First-principles data

We ran PET-OMat-S (machine-learned potential) on ScTaN2O (Pmc21) and found that its unit cell volume is 123.4 Å³ and its number of formula units Z is 2.
We ran DFT (r2SCAN) on Ag2GaAlO4 (P2/m) and found that its unit cell volume is 91.92 Å³ and its number of atoms in the cell is 8.
We ran DFT (r2SCAN) on RbReO2Cl4 (P1) and found that its cell volume (8 atoms) is 200.0 Å³.
We ran DFT-PBEsol on YPdZnSi2 (I-4m2, #119) and found that its cell volume V is 164.3 Å³ and its number of formula units Z is 2.
When Al3N2P (P3m1, #156) is calculated with SevenNet-l3i5 (machine-learned potential), the unit-cell volume (Z = 2) is 158.6 Å³.
When ScSbSe (I4/mmm) is calculated with DFT (r2SCAN), the conventional cell volume (Z = 4) is 277.8 Å³.
We ran r2SCAN+rVV10 on Pt2AuBi4 (Fd-3m, #227) and found that its cell volume V (Z = 8) is 1553 Å³ and its volume per atom is 27.74 Å³.
When InGa2BAs3P (Cm, #8) is calculated with HSEsol+SOC, the cell volume V (16 atoms) is 327.7 Å³.
When AuSBr (P-1, #2) is calculated with HSE06+D3(BJ), the unit cell volume is 145.4 Å³ and the number of atoms in the cell is 6.
We ran DFT (r2SCAN) on TaFe2Ru (F-43m) and found that its conventional cell volume (16 atoms) is 220.2 Å³.
When Ni2CuZn5 (I4/mmm, #139) is calculated with DFT (r2SCAN), the unit cell volume is 196.6 Å³ and the number of formula units Z is 2.
We ran DFT-PBE on SiGe (Imm2, #44) and found that its volume of the unit cell is 187.0 Å³ and its number of formula units Z is 4.
When FeRh4ZnGa2 (P4/mmm, #123) is calculated with DFT (r2SCAN), the conventional cell volume (Z = 1) is 106.9 Å³.
When Sc3RhZn2 (Cmmm, #65) is calculated with DFT (r2SCAN), the cell volume is 213.5 Å³, the number of formula units Z is 2 and the volume per atom is 17.79 Å³.
We ran DFT (r2SCAN) on Cu2HgSiO4 (Pmn2_1, #31) and found that its unit cell volume is 192.0 Å³, its number of formula units Z is 2 and its volume per atom is 12.00 Å³.
We ran hybrid DFT (HSE06) on LaRu2Si2N (I4/mmm, #139) and found that its unit cell volume is 190.0 Å³, its number of formula units Z is 2 and its volume per atom is 15.83 Å³.